DFT results

## tetragonal K2Ga3 (space group I4/mmm), wavelength: 589
HSE06 with independent particles results
linear absorption coefficient at a wavelength of 589 nm from HSE06 hybrid-functional bands: 50.66 per μm
independent-particle optical dielectric constant from the HSE06 band structure: 14.61